Calculated properties

At the r²SCAN+rVV10 level, InGeS₃ [P3̄1m] shows a bulk/shear modulus ratio of 1.84, a v_l of 3.81 km/s, a transverse sound velocity of 2.14 km/s, an average elastic wave velocity v_m of 2.38 km/s, a Debye temperature of 251 K and a minimum phonon thermal conductivity of 0.56 W/(m K).